First-principles data

r2SCAN+rVV10 predicts that Mg2Ge(110) [Fm-3m] on AlSb(110) [F-43m] has a work of separation of 1.59 J/m², a smallest cross-interface atomic separation of 2.51 Å and a dipole potential step across the interface of -0.582 eV.

r2SCAN+U predicts that TlBiNiMnO6 (space group Pc) has a maximum atomic magnetic moment μ_max of 2.73 μ_B, a spontaneous magnetization of 0.52 T and an energy of the lowest non-ferromagnetic order relative to the ferromagnetic state of 17 meV per magnetic atom.

DFT-r2SCAN gives Ba2ZnGe2O7 (space group P-421m) a r.m.s. amplitude of thermal vibration of O along the c-axis at T = 298 K of 0.093 Å and a √⟨u_⊥c²⟩ of O at 298 K of 0.108 Å.

DFT-r2SCAN predicts that Ba2Ir4In13 (space group Cmc21) has an elastic stiffness C11 of 124 GPa, an elastic stiffness C12 of 54.6 GPa, an elastic stiffness C13 of 44.4 GPa, an elastic stiffness C22 of 127 GPa, an elastic stiffness C23 of 56.3 GPa and an elastic stiffness C33 of 136 GPa.

r2SCAN+rVV10 gives BaEuHgTe3 (space group Cmcm, orthorhombic) a magnetic moment per atom of 0.00 μB per atom.

diffusion Monte Carlo on cohesion (with LDA's fixed nodes) gives LiBa2BrO6 (space group Fm-3m, cubic) a cohesive energy E_coh from diffusion quantum Monte Carlo of 3.82 eV atom⁻¹.

DFT-r2SCAN predicts that CaLa2Ru (space group C2/m, monoclinic) has an absolute value of the nuclear quadrupole coupling constant of ruthenium of 162 MHz and a highest nuclear quadrupole resonance frequency of ruthenium of 48.1 MHz.

r2SCAN+rVV10 gives ZrH2(101) [I4/mmm] on GeO2(100) [P42/mnm] a smallest cross-interface atomic separation of 2.04 Å and a dipole potential step across the interface of -1.98 eV.

DFT-r2SCAN gives Ti4VC4 (space group C2/m, monoclinic) (spin-orbit: if heavy) an ω_ln of 41.1 meV and a λ × mean-squared phonon energy from r2SCAN (SOC correction included, if any) of 614 meV².

r2SCAN+rVV10 predicts that CuIn2Te4 (space group C2/m) has a centre of gravity of the occupied Te 5s states with respect to the Fermi energy of -11.40 eV, a 5p-projected electron count per Te site in the occupied bands of 4.3 and a centre of gravity of the occupied Te 5p states with respect to the Fermi energy of -3.02 eV.

r2SCAN+SOC predicts that CrMnAs (space group F-43m, cubic) has an orbital magnetic moment of chromium with spins along the a axis of -0.013 μ_B and an orbital magnetic moment of manganese with spins along the a axis of 0.010 μ_B.

DFT-PBEsol gives Zr8Pt4Zn3Hg (space group Immm, orthorhombic) (+3% equibiaxial strain in (001)) an average volume per atom of 18.4 Å³ per atom.

DFT-PBEsol predicts that Cd2SnGeP4 (space group I-4, tetragonal) (+3.6% (100) biaxial strain, out-of-plane dimension fixed) has a total energy per atom referenced to zero strain of 26.61 meV/atom and an avg. in-plane stress (+ = tension) of 4.644 GPa.

DFT-r2SCAN gives BaSrPtAu (space group P3m1, trigonal) a density of states at the Fermi level of 0.41 per eV per atom.

r2SCAN+SOC predicts that Ag2BiO3 (space group Pnn2, orthorhombic) (remark: The undoped crystal's own electrons and holes change the coefficient by 10 μV/K or more up to 10¹⁹ per cm³ at 900 K, and the second set's often at heavier doping and lower temperature too. Those values hang on the gap, and on giving electrons and holes the same relaxation time. r2SCAN usually makes a gap too narrow. HSE06 gives these bands a gap of 1.50 eV) has an intrinsic carrier concentration at 600 K of 4e+16 per cm³ and an intrinsic carrier concentration at 900 K of 1.7e+18 per cm³.

r2SCAN+rVV10 predicts that Zn(IO3)(OH) (space group Cc, monoclinic) has an absolute value of the nuclear quadrupole coupling constant of hydrogen of 0.279 MHz, a highest nuclear quadrupole resonance frequency of hydrogen of 0.212 MHz, an electric field gradient V_zz at I of -53.1 ×10²¹ V/m², an EFG asymmetry parameter η at the I site of 0.20, an absolute value of the nuclear quadrupole coupling constant of iodine of 883 MHz and a highest nuclear quadrupole resonance frequency of iodine of 263 MHz.

r2SCAN+SOC predicts that mobile holes (h⁺) in MgSiP2 (space group Pna21, orthorhombic) has a Seebeck coefficient at 900 K and a carrier concentration of 1e+18 cm⁻³ of 705 uV/K, a Seebeck coefficient at 900 K and a carrier concentration of 1e+19 cm⁻³ of 507 uV/K, a Seebeck coefficient at 900 K and a carrier concentration of 1e+20 cm⁻³ of 318 uV/K and a Seebeck coefficient at 900 K and a carrier concentration of 1e+21 cm⁻³ of 167 uV/K.

SevenNet-l3i5 (machine-learned potential) gives Na3RuF7 (space group Cm) a minimum optical phonon frequency ω_min at the Γ point (imaginary modes negative) of 48.79 cm⁻¹.

DFT-r2SCAN predicts that Sb2AlP2As (space group P-3m1) has an average volume per atom of 20.8 Å³ per atom.

DFT-r2SCAN gives Ta2BeP (space group P21/m) a Fermi-level density of states g(E_F) in the presence of SOC of 0.42 per eV per atom and a SOC-corrected cohesive energy of 6.26 eV atom⁻¹.

DFT-r2SCAN gives Ni3Rh4Ir2 (space group C2/m, monoclinic) an elastic stiffness C46 of 4.6 GPa.

the study of doping limits (r2SCAN+rVV10, against HSE06's band edges) predicts that chalcopyrite MgSnSb2 has an n-type doping limit (E_CBM − E_F) of 0.02 eV, an E_pin(p-type) − E_VBM of 0.14 eV and a larger of the n-type and p-type doping limits of 0.14 eV.

DFT-r2SCAN predicts that Mn2FeRh9 (space group P4/mmm, tetragonal) has a density of states at the Fermi level of 0.91 per eV per atom.

DFT-r2SCAN gives LaSbO4 (space group P21/c) an electron band mass of 0.56 mₑ.